Simulation summary

tetragonal Hf₈Pd₃In in P4/mmm by r2SCAN → nearest neighbours (Hf–Pd) 2.87 Å, nearest neighbours (Hf–Hf) 3.05 Å, nearest neighbours (Hf–In) 3.10 Å
rhombohedral Ag₈TeCl₆ in R3̄ by r2SCAN → energy of formation -0.5 eV/atom
orthorhombic LiMg₂InSe₄ in Pmn2₁, N_Se, site 2a at 0 0.83 0.12 by r2SCAN+rVV10 with HSE06 band edges → transition level above valence band (0/-1) 0.94 eV, transition level below conduction band (0/-1) 2.17 eV
hexagonal KZnP in P6̄m2 by r2SCAN+rVV10 → energy above hull 8 meV/atom, cohesive energy 2.62 eV/atom, density 3.14 g/cm³
tetragonal Ag₂ZnGeTe₄ in I4̄, hole carriers by r2SCAN + SOC (remark: The undoped crystal's own electrons and holes change the coefficient by 10 μV/K or more up to 10¹⁹ per cm³ at 600 K and up to 10¹⁹ at 900 K, and the second set's often at heavier doping and lower temperature too. Those values, of which some even have their sign reversed, hang on the gap, and on giving electrons and holes the same relaxation time. r2SCAN usually makes a gap too narrow. HSE06 gives these bands a gap of 0.72 eV) → highest power factor over relaxation time (with a coefficient of at least 100 microvolt per K, 300 K) 4.7 ×10¹⁰ W/(m K² s)
orthorhombic Y₂Mo₃Ge₄(011) slab in Pnma by r2SCAN → work function 3.8 eV
monoclinic HgZn₄S₂Te₃ in Cm by r2SCAN → mean electron mass 0.12 m_e
tetragonal U₂FeAl₂₀ in I4̄2m by r2SCAN → field gradient Vzz (Fe) 2.87 ×10²¹ V/m², field gradient's asymmetry (Fe) 0.17
Zn₂V₂O₇ (021) on a CuCl (110) substrate by r2SCAN+rVV10 with HSE06 band edges → valence offset (film less substrate) -2.13 eV, conduction offset (film less substrate) -1.05 eV
amorphous MgAl2O4, Nb on Al's site by HSE06 (remark: this method missed its lab check; a learned potential made the glass; often inside a band) → standard deviation over sites of the vertical level above valence band (charge +1 to 0) 0.21 eV
monoclinic CrPSe₂S₂ in C2/m by r2SCAN+rVV10 → energy above hull 0.0 meV/atom, cohesive energy 3.67 eV/atom, density 3.85 g/cm³
rhombohedral Rb₃Sc₂Cl₉ in R3̄c by r2SCAN+rVV10 → mean electron mass 10.00 m_e